Calculated properties

| crystal | symmetry | theory | result |
|---|---|---|---|
| FePd9O10 | P2/m | r2SCAN+U | unit cell volume (40 atoms) 499.6 Å³ |
| RbLiGa2S4 | I-4 | r²SCAN | unit cell volume (16 atoms) 380.6 Å³ |
| CuSO4 | P-42c | r2SCAN+U | unit cell volume 154.4 Å³; number of formula units Z 2 |
| Ni2PtIrO8 | Cmmm | r²SCAN | unit cell volume 244.3 Å³; number of formula units Z 2; volume per atom 10.18 Å³ |